Computed values

Task: estimate the r2SCAN+rVV10 result for Ca6In2NS in Fm-3m, no. 225.
Answer: size of the In NMR quadrupolar coupling C_Q 0.944 MHz, highest nuclear quadrupole resonance frequency of indium 0.157 MHz, N-site V_zz -0.119 ×10²¹ V/m², EFG asymmetry parameter η at the N site 0.00, size of the N NMR quadrupolar coupling C_Q 0.059 MHz and highest nuclear quadrupole resonance frequency of nitrogen 0.044 MHz

Task: estimate the r²SCAN result for La2Mn3Cu9As7 in P-6, no. 174.
Answer: Mn-site V_zz -1.40 ×10²¹ V/m², EFG asymmetry parameter η at the Mn site 0.27, size of the Mn NMR quadrupolar coupling C_Q 11.1 MHz and highest nuclear quadrupole resonance frequency of manganese 3.30 MHz

Task: estimate the r2SCAN with HSE06 band edges result for a vacancy on the O sublattice in tritin tetroxide (Sn3O4) in P4_2/mbc, no. 135 (at (x, y, z) = (0.33, 0.83, 0.25), Wyckoff 8g).
Answer: emission FWHM at 300 K for electron capture in charge state +1 0.51 eV

Q: What does EAM (force field) give for Co4PdNi in P-6m2, no. 187?
A: The lowest Γ-point phonon frequency excluding acoustic modes (imaginary reported as negative) is 56.96 cm⁻¹.

Q: What does r²SCAN give for KZn4As2P in P4/mmm, no. 123?
A: The formation enthalpy is -0.4 eV atom⁻¹.

Task: estimate the GGA-PBEsol result for cesium hexafluoroaurate (CsAuF6) in R-3m, no. 166.
Answer: static k value 5

Task: estimate the r2SCAN + spin-orbit coupling result for hole carriers in Mg2Ta2O7 in P-1, no. 2.
Answer: absolute Seebeck coefficient S(T = 900 K) at doping level N = 1e+18 cm⁻³ 849 uV/K, absolute Seebeck coefficient S(T = 900 K) at doping level N = 1e+19 cm⁻³ 651 uV/K, absolute Seebeck coefficient S(T = 900 K) at doping level N = 1e+20 cm⁻³ 453 uV/K and absolute Seebeck coefficient S(T = 900 K) at doping level N = 1e+21 cm⁻³ 259 uV/K

Q: What does r2SCAN+rVV10 with HSE06 band edges give for a vacancy on the Sc sublattice in scandium iodide (ScI3) in R-3, no. 148?
A: The number of unpaired electrons in the -2 charge state is 1 and the number of unpaired electrons in the -3 charge state is 0.00.

Q: What does GGA-PBEsol give for Cd2Zn6Se5STe2 in Cm?
A: The mean atomic volume is 25 Å^3/atom.

Task: estimate the r²SCAN result for a (110) slab of YRuGa3 in Pm-3m, no. 221 (top layer YRuGa5, then 2 Ga).
Answer: work function φ 4.5 eV

Task: estimate the r²SCAN result for ordered Sc0.25Ga0.75N in P3m1, no. 156.
Answer: ρ 5.31 g/cm³, energy relative to competing phases 131 meV per atom and cohesive energy 4.87 eV atom⁻¹

Q: What does GGA-PBEsol give for BeZnTeS in Cm, no. 8?
A: The mean atomic volume is 21 Å^3/atom.